Calculated properties

* YCrWO6 (Pna21): r2SCAN+U effective hole mass along the crystallographic c axis 6.5 m₀, hole effective mass along a 10 m₀, hole eff. mass (b direction) 34 m₀
* monoclinic IrI4 (No. 12): r2SCAN+rVV10 effective mass of holes at 16° to the c-axis 0.72 m₀, hole effective mass at 16° from the normal to the bc plane 1.3 m₀, hole eff. mass (b direction) 1.3 m₀